First-principles data

| Crystal | Symmetry | Theory | Result |
|---|---|---|---|
| Ta6FeP2 | P-62m, hexagonal | r2SCAN | unit-cell volume (9 atoms) 140.4 Å³; volume per atom 15.60 Å³ |
| Pr2MgPd2 | P4/mbm, tetragonal | r2SCAN | unit-cell volume 244.1 Å³; number of atoms in the cell 10 |
| InAl2N3 | Imm2, orthorhombic | PET-OMat-S (machine-learned potential) | unit-cell volume 146.5 Å³; number of atoms in the cell 12; volume per atom 12.21 Å³ |
| antiperovskite Sc3InN | Pm-3m | OFR2 | unit-cell volume (5 atoms) 87.15 Å³ |
| NiRhAl2 | Fm-3m | SCAN | unit-cell volume 198.0 Å³; number of formula units Z 4 |
| VCoSi | F-43m, cubic | LDA | unit-cell volume 150.9 Å³; number of atoms in the cell 12 |
| Ge7Si3 | R3m | PBEsol | unit-cell volume (hexagonal axes) 661.1 Å³; number of formula units Z 3 |
| Sr2TiNbO6 | I4/m, tetragonal | r2SCAN | unit-cell volume 250.2 Å³; number of atoms in the cell 20; volume per atom 12.51 Å³ |
| Na3BiO4 | P2/c, monoclinic | r2SCAN | unit-cell volume 206.7 Å³; number of formula units Z 2 |
| Fe6NiPtN2 | Fm-3m, cubic | PBEsol | unit-cell volume (Z = 4) 426.8 Å³; volume per atom 10.67 Å³ |
| Hf2CB | I41/amd | TM | unit-cell volume (Z = 4) 207.5 Å³ |
| TaRu3 | R-3m | r2SCAN+SOC | unit-cell volume (hexagonal axes, Z = 9) 522.5 Å³ |